DFT results

When ZrSnSeTe3 (P3m1) is calculated with r2SCAN+rVV10, the crystal density is 6.180 g/cm³, the average nearest-neighbor distance is 2.888 Å, the lattice parameter along the a axis is 3.881 Å, the length of lattice vector c is 13.84 Å and the avg. NN distance at the Sn site (6 neighbors) is 2.982 Å.
When Zr5Zn4Al (P4/mmm) is calculated with DFT-r2SCAN, the electron occupation of the 4d subshell per zirconium atom is 3.5, the occupied Zr 4d band center relative to the Fermi level is -1.94 eV, the electron occupation of the 3d subshell per zinc atom is 9.9, the occupied Zn 3d band center relative to the Fermi level is -7.49 eV, the electron occupation of the 3p subshell per aluminum atom is 2.3 and the occupied Al 3p band center relative to the Fermi level is -2.80 eV.
We ran DFT-r2SCAN on GaZnTiHf (I$\bar{4}$m2, #119) (remark: without LO-TO splitting) and found that its maximum zone-center phonon frequency (no LO-TO splitting) is 247 1/cm.
When Ta2Co2GaSb (I-42d) is calculated with DFT-r2SCAN, the 11 component of the elastic stiffness tensor in Voigt notation is 340 GPa, the 12 component of the elastic stiffness tensor in Voigt notation is 114 GPa, the 13 component of the elastic stiffness tensor in Voigt notation is 113 GPa, the 33 component of the elastic stiffness tensor in Voigt notation is 337 GPa, the 44 component of the elastic stiffness tensor in Voigt notation is 97.1 GPa and the 66 component of the elastic stiffness tensor in Voigt notation is 98.8 GPa.
We ran r2SCAN+U on CrCo$_2$O$_5$ (C2/c, #15) (remark: Some of its fitted couplings may be false, so none of these values can be relied on) and found that its Curie–Weiss temperature is 28 K.
We ran r2SCAN+rVV10 with HSE06 band edges on a Va$_{\mathrm{Sn}}$ center in Sn$_2$Ca$_5$As$_6$ (Pbam, #55) (growth conditions most conducive to defect formation) and found that its charge-state +2 formation energy (E$_F$ at the VB maximum) is 0.76 eV, its charge-state +1 formation energy (E$_F$ at the VB maximum) is 1.24 eV, its charge-state 0 formation energy (E$_F$ at the VB maximum) is 1.45 eV, its charge-state -1 formation energy (E$_F$ at the VB maximum) is 2.42 eV, its charge-state -2 formation energy (E$_F$ at the VB maximum) is 2.65 eV and its charge-state -3 formation energy (E$_F$ at the VB maximum) is 3.48 eV.
We ran PET-OMat-S (machine-learned potential) on Zn$_4$CoMn$_5$ (P4/mmm, #123) (remark: doubtful: it relaxed to a cell whose proportions differ from the given one's by over 8%) and found that its arithmetic mean of the Voigt and Reuss shear moduli is 45.55 GPa, its Young's modulus (Voigt–Reuss–Hill average) is 117.9 GPa, its elastic stiffness c11 is 145.0 GPa, its elastic stiffness c12 is 56.63 GPa, its elastic stiffness c13 is 89.42 GPa and its elastic stiffness c33 is 100.8 GPa.
We ran rVV10 on a sheet of CoSe (two layers, turned 180°, Se over Se) and found that its calculated bandgap is 0.00 eV.
When AlNi$_2$Y (Pmma, #51) is calculated with DFT-r2SCAN, the Fermi-level DOS projected onto Y 4d orbitals (per eV per Y atom) is 0.45, the Fermi-level DOS projected onto Ni 3d orbitals (per eV per Ni atom) is 0.48 and the Fermi-level DOS projected onto Al 3p orbitals (per eV per Al atom) is 0.34.
We ran r2SCAN+rVV10 on Sr3Ga2Sb4 (C2/c) and found that its energy above hull (E$_{hull}$) is 37 meV per atom, its E$_{coh}$ is 3.40 eV atom⁻¹, its crystal density is 5.08 g/cm³ and its ΔE$_f$ with SOC is -0.838 eV atom⁻¹.
When amorphous In$_2$O$_3$–GeO$_2$–SnO$_2$–ZnO (37 mol% In$_2$O$_3$, 34.2 mol% GeO$_2$, 20.5 mol% SnO$_2$, 8.2 mol% ZnO) is calculated with r2SCAN+rVV10 (remark: a learned potential made the glass), the mass per unit volume is 6.143 g/cm³, the E is 99.381 GPa, the average cation coordination number is 5.324, the average distance between bonded atoms is 2.053 Å and the formation energy relative to the pure elements is -1.767 eV atom⁻¹.
When an inverse perovskite Ti$_3$InN(111) contact to hexagonal WSe$_2$(0001) is calculated with r2SCAN+rVV10 with HSE06 band edges (remark: this method failed a lab check: a barrier's change between two metals on one substrate), the φ$_{Bn}$ is 0.500 eV and the φ$_{Bp}$ is 0.915 eV.
We ran DFT-r2SCAN on Ta2BC (Cmcm) and found that its shear modulus G is 180 GPa and its E is 449 GPa.
When a neutral Se vacancy in MgHg2Se2S (Cmc21) (Se-rich) is calculated with r2SCAN+rVV10, the unrelaxed E$_{form}$ is 2.95 eV and the change in net magnetisation is 0.0 μB.
When Sr2NpHfO6 (C2/m) is calculated with DFT-HSE06, the calculated bandgap is 3.77 eV.
We ran BLYP on Ni$_2$TaSi$_2$ (I4/mmm, #139) and found that its calculated bandgap is 0.00 eV.